K2NbRhP2 [#72]
functional: r2SCAN+rVV10
unit cell volume: 536.9 Å³
number of atoms in the cell: 24
volume per atom: 22.37 Å³